Computed values

Within r2SCAN, Rb₂BeMnF₆ (No. 225) is found to have a cell volume V of 507.2 Å³ and a number of formula units Z of 4. Within r2SCAN, Zr₂V₃Ir (No. 194) is found to have a cell volume V (12 atoms) of 198.0 Å³. Within SevenNet-l3i5 (machine-learned potential), Fe2Si (P-3m1) is found to have a cell volume V (6 atoms) of 64.66 Å³. RbTiOSe (Pmm2) was studied in LDA, where its cell volume V equals 95.08 Å³ and its number of formula units Z equals 1. Within PET-MAD-S 1.6 (machine-learned potential), NaAgPo (No. 129) is found to have a cell volume V (Z = 2) of 164.2 Å³. InCrO₂ (No. 166) was studied in PBEsol, where its cell volume V (hexagonal axes, 12 atoms) equals 151.2 Å³. Within PBEsol, La₂Sc₄In₃Ga₃ (No. 139) is found to have a cell volume V of 536.4 Å³ and a number of atoms in the cell of 24. Within r2SCAN, Ti₆MnGe (No. 36) is found to have a cell volume V of 530.6 Å³ and a number of atoms in the cell of 32. LaPdSb (No. 216) was studied in r²SCAN+rVV10, where its cell volume V equals 314.2 Å³ and its number of formula units Z equals 4. ScI₃ (No. 194) was studied in HSE06+D3, where its cell volume V (Z = 2) equals 331.1 Å³ and its volume per atom equals 41.39 Å³. Within SevenNet-l3i5 (machine-learned potential), CoAgBr₂ (No. 160) is found to have a cell volume V (hexagonal axes, 12 atoms) of 315.8 Å³. Within r2SCAN, Na₄HClBr₂ (No. 10) is found to have a cell volume V (Z = 1) of 181.8 Å³. Within r2SCAN, Nb31CrGe15B (Cm) is found to have a cell volume V of 1611 Å³ and a number of atoms in the cell of 96. WAs2 (P63/mmc) was studied in HSE12s, where its cell volume V equals 112.8 Å³ and its number of formula units Z equals 2. Within HSE06, CaNb2O6 (P-31m) is found to have a cell volume V (9 atoms) of 119.6 Å³. Within PET-MAD-S 1.6 (machine-learned potential), WAs (I41md) is found to have a cell volume V of 129.7 Å³ and a number of formula units Z of 4.